BaZrSeS2 [Pnma] | r2SCAN+rVV10 | shallow-donor binding energy in the hydrogenic effective-mass approximation 0.9 meV | donor Bohr radius 103.0 Å | static dielectric constant for point-charge screening 74.7
CsAgI₂ [No. 54] | r2SCAN+rVV10 | shallow-donor binding energy in the hydrogenic effective-mass approximation 111.16 meV | donor Bohr radius 8.0 Å | static dielectric constant for point-charge screening 9.8